DFT results

According to r²SCAN+U and HSE06, MnPO4F in P-1, No. 2 has a position of the strongest infrared absorption band of 969 cm^-1, an infrared intensity I_IR of the strongest IR-active phonon of 2468 km/mol, a total infrared intensity of 9913 km/mol and a highest infrared-active longitudinal optical mode frequency of 1181 cm^-1.

According to r²SCAN+U, FeNaK2O3 in Cmme, No. 67 has an E_hull of 0.0 meV/atom and a density of 2.99 g/cm³.

At the r²SCAN level, CoY2 in Pnma, No. 62 shows a maximum ρλ over the transport axes of 41.8 ×10⁻¹⁶ Ω m².

According to r²SCAN+rVV10, NiTaSe3 in P21/m, No. 11 has a maximum ρλ over the transport axes of 76.3 ×10⁻¹⁶ Ω m².

At the r²SCAN+rVV10 level, In7LaSe20 in Cm, No. 8 shows a density of 5.38 g/cm³, an energy relative to the most stable decomposition products of 96 meV/atom and a cohesive energy of 3.29 eV atom⁻¹.

According to r²SCAN, Ir3Ge2P2 in P21/c, No. 14 has a Fermi-level density of states g(E_F) in the presence of SOC of 0.36 per eV per atom.

At the r²SCAN+rVV10 level, Bi4Pt3PdSr2 in P-4m2, No. 115 shows a zz component of the Sr electric-field-gradient tensor in its principal axis system of 0.62 ×10²¹ V/m², an asymmetry parameter η of the Sr EFG tensor of 0.88, a magnitude of C_Q(Sr) of 4.57 MHz, a Sr NQR frequency ν_NQR (highest line) of 0.712 MHz, a zz component of the Pd electric-field-gradient tensor in its principal axis system of 0.28 ×10²¹ V/m² and an asymmetry parameter η of the Pd EFG tensor of 0.00.

At the HSE06 level, AgCd2InS4 in I-42m (-1.5% biaxial strain in the (001) plane) (remark: without LO-TO splitting) shows a highest Γ-point phonon frequency of 322 cm^-1.

At the r²SCAN+rVV10, with faces that a learned potential relaxed and DFT didn't level, CuPdBa in Imma, No. 74 shows a 5 nm particle formation energy from slabs optimized with a machine learning potential rather than DFT of -0.160 eV atom⁻¹.

At the HSE06+SOC level, BiGeTe3 in C2/m shows an undoped electrical conductivity over relaxation time at room temperature of 6.2 ×10¹⁸ per Ω m s, an undoped electrical conductivity over relaxation time at 600 K of 17 ×10¹⁸ per Ω m s and an undoped electrical conductivity over relaxation time at 900 K of 28 ×10¹⁸ per Ω m s.

According to r²SCAN+rVV10, Ca3GaAs3 in Cmce has a shortest Ga–As distance of 2.45 angstrom and a shortest Ca–As distance of 2.95 angstrom.

According to r²SCAN+D3(BJ), a sheet of VMo3Se7Te in Cm, No. 8 (2 layers) has a cleavage energy of 0.5 J m-2.

At the HSE06 level, Rb6CaI8 in R-3 shows a calculated direct band gap of 4.76 eV, a calculated SOC-corrected band gap of 4.42 eV and a calculated direct band gap with SOC of 4.42 eV.

At the r²SCAN level, the (310) facet of PbSr3O4 in I-43m, No. 217 shows a surface energy γ of 0.7 J m-2.

According to r²SCAN, InMgBaGe2 in I-4m2, No. 119 has an atomic volume of 26 Å³/atom.

According to r²SCAN+U, Ta2NiO6 in P42/mnm, No. 136 has an E_hull of 0.0 meV/atom, a density of 8.41 g/cm³ and a formation enthalpy with spin-orbit coupling of -2.791 eV atom⁻¹.